Computed values

Compound  Symmetry  System  Theory  Remark  Result
orthorhombic Si₄GeSn₃  No. 35  +4.5% biaxial strain in the (001) plane  PET-MAD-S 1.6 (machine-learned potential)  without LO-TO splitting  highest phonon wavenumber at q = 0 (without LO–TO splitting) 391 cm⁻¹
monoclinic NbNi₁₅Sb₄  No. 12  -  r²SCAN  -  rigidity modulus 63 GPa; elastic modulus 171 GPa
monoclinic HfO2  P21/c  interstitial F next to interstitial H  PBE0  F_i–H_i can rearrange into a lower defect  charge-state transition level (+/0) referenced to the VBM 1.32 eV; charge-state transition level (0/2-) referenced to the VBM 4.83 eV
orthorhombic MgSc₂Ti  No. 65  -  HSE06  -  density of electronic states g(E) within roughly 0.4 eV on either side of the Fermi level 0.671 states/eV per atom; max. Γ phonon freq. (computed cell) 265.0 cm⁻¹
half-Heusler LiAlGe  -  -  r²SCAN  -  net magnetization 0.00 Bohr magnetons per atom
triclinic K₄FeO₄  No. 2  -  r²SCAN+U  -  Néel temperature 3.6 K; mean-field transition temperature TMF 6.0 K; Weiss temperature 0.98 K; width of the magnon spectrum 1.2 meV; maximum magnon velocity v_max 0.38 km s⁻¹; lowest magnon velocity 0.08 km s⁻¹
Cr4OF11  P1  -  HSE06  -  max abs(m) in Cr atomic spheres 2.43 Bohr magnetons; max abs(m) in O atomic spheres 0.48 Bohr magnetons
tetragonal Ba₃SiS₅  No. 140  positive charge carriers (holes)  HSE06 + SOC  -  peak τ-scaled power factor σS²/τ at 300 K 8.9 ×10¹⁰ W/(m K² s); peak τ-scaled power factor σS²/τ at 600 K 21 ×10¹⁰ W/(m K² s); peak τ-scaled power factor σS²/τ at 900 K 29 ×10¹⁰ W/(m K² s)
triclinic CdP₄O₁₁  No. 2  -  r²SCAN  -  energy above the convex hull 0.0 meV per atom; E_coh per atom 5.03 eV/atom; density 3.16 g/cc
monoclinic InGaPBi  No. 9  -  LC-ωPBE  -  average volume per atom 26.4 Å^3/atom
cubic Zn₄B₆O₁₂Te  No. 217  mobile electrons  r²SCAN + SOC  -  S at carrier concentration 1e+18 cm⁻³ and T = 900 K -532 μV K⁻¹; S at carrier concentration 1e+19 cm⁻³ and T = 900 K -335 μV K⁻¹; S at carrier concentration 1e+20 cm⁻³ and T = 900 K -154 μV K⁻¹
WMo2S6  Cm  sheet, 4 layers  mBEEF  -  calculated direct band gap 1.004 eV
monoclinic CsAg(NO₃)₂  No. 12  -  r²SCAN  -  elastic tensor component C11 38.3 GPa; elastic tensor component C12 15.4 GPa; elastic tensor component C13 15.5 GPa; elastic tensor component C22 38.0 GPa; elastic tensor component C23 11.9 GPa; elastic tensor component C33 46.3 GPa
orthorhombic Sr₂MgUS₅  No. 36  -  r²SCAN  -  magnetisation μ0M 0.11 T
orthorhombic La₆MgIn₅  No. 65  -  r²SCAN  -  real part of the dielectric constant at a wavelength of 633 nm -1.2; imaginary part of the dielectric constant at a wavelength of 633 nm 21
Na₂O(110) [Fm3̄m]/CdTe(110) [F4̄3m] heterostructure  -  -  r²SCAN+rVV10 with HSE06 band edges  -  hole barrier from Na₂O into CdTe -1.05 eV; electron barrier from CdTe into Na₂O 1.26 eV